Calculated properties

1. NiPSe3 (001) surface (C2/m), 3 Se termination above P: r2SCAN+rVV10 cleavage energy 19.2 meV/Å², tensile surface stress averaged over directions 0.0 N/m
2. TeSe2 (R-3m), (0001) surface, ending in Se over Te: r2SCAN+rVV10 cleavage energy 13.2 meV/Å², tensile surface stress averaged over directions 0.0 N/m
3. GeSeS (100) surface (P2_1/c), SeS termination above Ge: r2SCAN+rVV10 cleavage energy 16.8 meV/Å², tensile surface stress averaged over directions 0.0 N/m